Formula; Symmetry; Theory; Result
W5O11(PO4)2; P2_1; r²SCAN+U; "energy above the hull (EAH) 0.0 meV atom⁻¹; electronic DOS g(EF) 0.07 per eV per atom; bare Sommerfeld coefficient 4.2 mJ/(mol K²); theoretical density 5.94 g/cm^3; N(EF) including spin-orbit coupling 0.08 per eV per atom"
Ca2Au3Ga; Cm; r2SCAN; "energy above the hull (EAH) 2 meV atom⁻¹; cohesive energy 3.65 eV atom⁻¹; electronic DOS g(EF) 0.52 per eV per atom; bare Sommerfeld coefficient 7.32 mJ/(mol K²); theoretical density 9.41 g/cm^3; energy of formation including the spin-orbit interaction -0.778 eV atom⁻¹"
Ca5Cu2Sn5; Immm; r2SCAN; "energy above the hull (EAH) 72 meV atom⁻¹; cohesive energy 3.43 eV atom⁻¹; electronic DOS g(EF) 0.41 per eV per atom; bare Sommerfeld coefficient 11.5 mJ/(mol K²); theoretical density 4.99 g/cm^3; energy of formation including the spin-orbit interaction -0.555 eV atom⁻¹"
RhPtCuGa; F-43m; r2SCAN; "energy above the hull (EAH) 0.0 meV atom⁻¹; cohesive energy 4.96 eV atom⁻¹; electronic DOS g(EF) 0.33 per eV per atom; bare Sommerfeld coefficient 3.08 mJ/(mol K²); theoretical density 13.32 g/cm^3; energy of formation including the spin-orbit interaction -0.480 eV atom⁻¹"
RhPdAuSn; Pmmm; r2SCAN; "energy above the hull (EAH) 47 meV atom⁻¹; cohesive energy 4.36 eV atom⁻¹; electronic DOS g(EF) 0.30 per eV per atom; bare Sommerfeld coefficient 2.84 mJ/(mol K²); theoretical density 13.3 g/cm^3; energy of formation including the spin-orbit interaction -0.305 eV atom⁻¹"
Ag4AuTe5; I4/m; r²SCAN+rVV10; "energy above the hull (EAH) 48 meV atom⁻¹; cohesive energy 2.93 eV atom⁻¹; electronic DOS g(EF) 0.49 per eV per atom; bare Sommerfeld coefficient 11.6 mJ/(mol K²); theoretical density 8.67 g/cm^3; energy of formation including the spin-orbit interaction -0.032 eV atom⁻¹"
MnPtAl; P6_3/mmc; r2SCAN; "energy above the hull (EAH) 0.0 meV atom⁻¹; cohesive energy 5.00 eV atom⁻¹; electronic DOS g(EF) 0.31 per eV per atom; bare Sommerfeld coefficient 2.19 mJ/(mol K²); theoretical density 10.3 g/cm^3; energy of formation including the spin-orbit interaction -0.811 eV atom⁻¹"
Y5Pd4In; P4/mmm; r2SCAN; "energy above the hull (EAH) 37 meV atom⁻¹; cohesive energy 4.77 eV atom⁻¹; electronic DOS g(EF) 0.54 per eV per atom; bare Sommerfeld coefficient 12.6 mJ/(mol K²); theoretical density 7.29 g/cm^3"